Crystal; Symmetry; Theory; Result
Li5 P1 Te1; P4/mmm; PBEsol; volume of the conventional unit cell (7 atoms) 117.2 Å³
Eu2IrIn intermetallic; Fm-3m; r2SCAN; "volume of the unit cell 396.5 Å³; number of formula units Z 4; volume per atom 24.78 Å³"
Pt1 S6 Se2; C2/m; rev-vdW-DF2; "unit cell volume 374.7 Å³; number of atoms in the cell 18; volume per atom 20.82 Å³"
YTiPt6 intermetallic; P4/mmm; HISS; "unit-cell volume 126.6 Å³; number of formula units Z 1"
Al3 Bi2 Ga1 Sb2; Fmm2; HSE06; "unit cell volume 978.9 Å³; number of formula units Z 4; volume per atom 30.59 Å³"
cobalt nitride CoN; P-6m2; MACE-MPA-0 (machine-learned potential); "cell volume V 15.69 Å³; number of atoms in the cell 2; volume per atom 7.847 Å³"
As1 In3 N2; P3m1; PBEsol; volume of the conventional unit cell (6 atoms) 117.3 Å³
hexagonal La2O3; P-3m1; LDA; "cell volume V 77.70 Å³; number of atoms in the cell 5"